- BaCaGe (space group #129): r²SCAN rms displacement along one axis at 298 K (Ba) 0.149 Å, rms displacement along one axis at 298 K (Ca) 0.113 Å, rms displacement along one axis at 298 K (Ge) 0.114 Å
- TbFe2B2 (space group #139): r²SCAN rms displacement along one axis at 298 K (Tb) 0.067 Å, rms displacement along one axis at 298 K (Fe) 0.063 Å, rms displacement along one axis at 298 K (B) 0.085 Å